DFT results

[r²SCAN] Mg3Pt3Zn2 [P63/mcm]: density = 10.00 g/cm³, energy above competing phases = 78 meV/atom, cohesive energy = 3.80 eV/atom, states at Fermi level = 0.31 per eV per atom
[r²SCAN] Ba5TeSe4 [Immm]: density = 4.916 g/cm³, mean distance to the nearest neighbour = 3.325 Å, lattice constant a = 4.751 Å, lattice constant b = 6.749 Å, lattice constant c = 23.81 Å, mean distance from the Te site to its 6 nearest neighbours = 3.442 Å
[r²SCAN] Ba2La2NiAs4 [P21/c]: density = 5.67 g/cm³, energy above competing phases = 86 meV/atom, cohesive energy = 4.44 eV/atom, states at Fermi level = 0.19 per eV per atom
[r²SCAN] Ca2GeSiN4 [Pc]: density = 3.83 g/cm³, energy above competing phases = 0 meV/atom, cohesive energy = 5.11 eV/atom
[r2SCAN+rVV10] LaSbTe [P4/nmm]: density = 6.92 g/cm³, energy above competing phases = -91 meV/atom, cohesive energy = 4.67 eV/atom, states at Fermi level = 0.23 per eV per atom
[r2SCAN+rVV10] Cu2Au2TiS4 [P42/mcm]: density = 5.57 g/cm³, energy above competing phases = 104 meV/atom, cohesive energy = 4.22 eV/atom
[r²SCAN] CuNiSe4 [C2/m] (remark: elastically unstable): density = 6.55 g/cm³
[r2SCAN+U] CaMg3Ti4O12 [Im-3]: density = 4.00 g/cm³, energy above competing phases = 65 meV/atom
[r2SCAN+U] BiMnO3 [P21/c]: density = 8.44 g/cm³, energy above competing phases = 35 meV/atom [expt.: BiMnO3 (perovskite): density 8.43 g/cm³ (from unit-cell volume)]
[r2SCAN+rVV10] Sc4SbTe3 [P-3m1]: density = 5.65 g/cm³, energy above competing phases = 6 meV/atom, cohesive energy = 4.71 eV/atom, states at Fermi level = 0.52 per eV per atom
[r²SCAN] Cu2HfTe3 [C2/m]: density = 7.60 g/cm³, energy above competing phases = -24 meV/atom, cohesive energy = 4.05 eV/atom
[r²SCAN] LaZrP2 [R-3m]: density = 5.402 g/cm³, mean distance to the nearest neighbour = 2.765 Å, lattice constant a = 3.952 Å, lattice constant c = 19.91 Å, mean distance from La to its 6 nearest neighbours = 2.948 Å